First-principles data

crystal; symmetry; functional; remark; result
Li4CaP2; R-3m; r2SCAN; -; cell volume V (hexagonal axes, Z = 3) 347.9 Å³
Al2Ta2Ti; P4/mbm; r2SCAN; -; "cell volume V 167.6 Å³; number of atoms in the cell 10"
MgTiSn; P4/nmm; r2SCAN; -; "cell volume V 129.5 Å³; number of atoms in the cell 6"
HgIn4Se3; Pmn21; PBEsol; -; "cell volume V 516.9 Å³; number of atoms in the cell 16"
CdGeN2; R-3m; r2SCAN; -; "cell volume V (hexagonal axes) 195.4 Å³; number of atoms in the cell 12"
ZnAuAgSiS4; I-4; PBEsol; -; "cell volume V 321.0 Å³; number of atoms in the cell 16; volume per atom 20.06 Å³"
SnPbO2; P4/nmm; rev-vdW-DF2; -; "cell volume V 154.4 Å³; number of atoms in the cell 8"
Sn2WNb4Ti; P-4m2; r2SCAN; -; cell volume V (8 atoms) 144.7 Å³
AuCo3Ca2; R-3m; r2SCAN; -; cell volume V (hexagonal axes, Z = 3) 308.1 Å³
PtCaSi; P4/nmm; PBEsol; -; "cell volume V 119.6 Å³; number of formula units Z 2"
strontium carbonate; P21/m; HSE06; -; cell volume V (Z = 2) 135.4 Å³
Hg6Se4TeS; Cm; r2SCANh; -; cell volume V (24 atoms) 709.8 Å³
ScBa6Li; P-6m2; PET-MAD-S 1.6 (machine-learned potential); -; cell volume V (Z = 1) 403.1 Å³
Ir3MnCa2; R-3m; r2SCAN; -; "cell volume V (hexagonal axes) 320.9 Å³; number of formula units Z 3"
MgPt6Cu; Fm-3m; WC; -; "cell volume V (Z = 4) 469.7 Å³; volume per atom 14.68 Å³"
aluminum monoxide; Imm2; r2SCAN; -; "cell volume V 116.6 Å³; number of formula units Z 4; volume per atom 14.57 Å³"
chlorine; Cmce; PET-OMAD-S+D3(BJ) (machine-learned potential); doubtful: it relaxed to a cell whose proportions differ from the given one's by over 8%; "cell volume V 190.4 Å³; number of atoms in the cell 8"
Ag2CuAl; I-4m2; PBEsol; -; cell volume V (Z = 2) 118.5 Å³
KO3Cl phase II; R3m; r2SCAN; -; "cell volume V (hexagonal axes, 15 atoms) 238.7 Å³; volume per atom 15.91 Å³"
C3H16F7N; P63; r2SCAN+rVV10; -; cell volume V (Z = 2) 457.4 Å³
zirconium tetrachloride; P21/c; r2SCAN+rVV10; -; "cell volume V 531.0 Å³; number of formula units Z 4; volume per atom 26.55 Å³"
Al3GaP3Sb; Amm2; GFN1-xTB (tight binding); -; "cell volume V 359.0 Å³; number of formula units Z 2"
SnAlAuSe4; I-4; MACE-MPA-0 (machine-learned potential); -; "cell volume V (Z = 2) 384.0 Å³; volume per atom 27.43 Å³"
Al2PSb; P-4m2; PBEsol; -; "cell volume V (4 atoms) 98.26 Å³; volume per atom 24.56 Å³"
Cu2SSe; P3m1; PW91; -; "cell volume V 225.1 Å³; number of atoms in the cell 12; volume per atom 18.76 Å³"
GaLa3Br3; Pm-3m; PET-OMAD-S (machine-learned potential); -; "cell volume V 222.3 Å³; number of atoms in the cell 7"
VBaS2H; P4/mmm; PBEsol; -; cell volume V (Z = 1) 90.14 Å³
Al3InSb3As; R3m; PBEsol; -; "cell volume V (hexagonal axes) 692.2 Å³; number of formula units Z 3"
AuPdCoFe; Pmmm; SevenNet-0 (machine-learned potential); -; "cell volume V 56.96 Å³; number of atoms in the cell 4"
Ga6InAs7; R3m; r2SCAN; -; cell volume V (hexagonal axes, Z = 3) 990.9 Å³
Cu6Sr2P5; I4/mmm; r2SCAN; -; "cell volume V 410.8 Å³; number of formula units Z 2"
LaYC2I2; Cm; optB88-vdW; -; "cell volume V (12 atoms) 323.0 Å³; volume per atom 26.92 Å³"